LaZrTa3O11 (lanthanum zirconium tantalum oxide) (P6322, hexagonal), (10-10)-oriented surface by band alignment in G0W0 (on r2SCAN's bands) -> surface G₀W₀ ionisation potential (IP) 8.85 eV, G0W0 electron affinity of the most stable surface 3.15 eV